compound, space group, functional, computed width of the largest electronic gap close to EF [eV], computed energy of the lowest unoccupied state relative to the highest occupied state [eV]
PbCdSeTe, "R3m, #160", mTASK, 2.368, 2.368